compound  space group  case  theory  result
CaAg6Sn2  P4/mmm  -  r2SCAN meta-GGA  plasma energy ħω_p 5.36 eV; rms electron group velocity at E_F 9.50 ×10⁵ m/s; ρ_0λ product 16.9 ×10⁻¹⁶ Ω m²; ω_p,min 5.35 eV; maximum plasma frequency 5.37 eV; resistivity × MFP along the best axis 16.4 ×10⁻¹⁶ Ω m²
indium niobium oxide InNbO3  R-3  -  r2SCAN meta-GGA  volume per atom 17.7 Å³ per atom
copper tin oxide CuSn3O4  Amm2  with the lattice vectors of CdSn3O4  r²SCAN+rVV10  lowest zone-center optical phonon frequency (negative if imaginary) 73.87 cm⁻¹
AgBi  P21/m  -  r²SCAN+rVV10  B_0 75 GPa
C14H12ClNO  Pc  -  r²SCAN+rVV10  convex hull distance ΔE_hull 226 meV per atom; atomisation energy per atom 5.09 eV atom⁻¹; crystal density 1.47 g/cc
potassium sodium vanadium fluoride KNa2VF6  P21/c  -  HSE06 hybrid DFT  max abs(m) in V atomic spheres 1.53 μB
In3Se2S2  C2/m  -  phonons alone in r²SCAN, at 300 K  r2SCAN electron mean free path at 300 K, including any spin-orbit correction 4.4 nm; ρ_ph(300 K) 82.91 μΩ·cm
silver zinc indium sulfide AgZn3InS5  P1  -  HSE06 hybrid DFT  calculated E_g^dir 2.44 eV; calculated band-gap energy (incl. SOC) 2.44 eV
Ag3CuF6  P21/c  -  r²SCAN+U  mean atoms-in-molecules (AIM) basin volume for Ag 17.0 Å³; mean atoms-in-molecules (AIM) basin volume for Cu 8.6 Å³; mean atoms-in-molecules (AIM) basin volume for F 12.4 Å³
tantalum manganese phosphide TaMnP  Pnma  -  r2SCAN meta-GGA  vibrational Helmholtz energy A_vib at 50 K 44 meV per atom; vibrational Helmholtz energy A_vib at 100 K 42 meV per atom; vibrational Helmholtz energy A_vib at 200 K 29 meV per atom; vibrational Helmholtz energy A_vib at 298 K 7 meV per atom; vibrational Helmholtz energy A_vib at 600 K -103 meV per atom; vibrational Helmholtz energy A_vib at 1000 K -306 meV per atom
FeO  Fm-3m  on the r2SCAN+U structure  r²SCANh  calculated E_g 1.66 eV
Ag4CuCl7  Cm  -  r²SCAN+rVV10  net spin moment 0.12 μB/atom